Computed values

[r2SCAN+rVV10 fit to orders, Monte Carlo] BrClGd (space group R3m, No. 160): ordering temperature from exchange parameters fitted to different magnetic orderings = 332 K